DFT results

Calculations on rutile hafnium dioxide (P42/mnm) with hybrid DFT (HSE06) yield a unit-cell volume of 75.48 Å³ and a number of formula units Z of 2.